Computed values

Formula & Space group & Method & Result \\
\hline
kesterite CZTSe & I-4 & DFT (r2SCAN) & cell volume V 369.4 Å³; number of atoms in the cell 16 \\
GeSi2 & Imm2 & GFN1-xTB (tight binding) & cell volume V 272.8 Å³; number of atoms in the cell 12 \\
CsTi18Ru2Bi8O & P-3m1 & r2SCAN+rVV10 & cell volume V 630.6 Å³; number of atoms in the cell 30 \\
Cs2Pu3S6 & C2/m & r2SCAN+rVV10 & cell volume V 704.9 Å³; number of atoms in the cell 22; volume per atom 32.04 Å³ \\
rhenium technetium carbide (Re$_{3}$TcC$_{2}$) & P6$_{3}$/mmc & DFT (r2SCAN) & cell volume V (Z = 4) 274.8 Å³; volume per atom 11.45 Å³ \\
ordered WS$_{0.5}$Se$_{0.5}$Te & P3m1, #156 & BEEF-vdW & cell volume V (6 atoms) 142.8 Å³ \\
calcium lanthanum aluminum silicide (CaLaAl$_{2}$Si$_{2}$) & P-6m2 & DFT (r2SCAN) & cell volume V 136.4 Å³; number of atoms in the cell 6 \\
K$_{2}$IBr & Fm-3m & r2SCAN+rVV10 & cell volume V 550.4 Å³; number of formula units Z 4 \\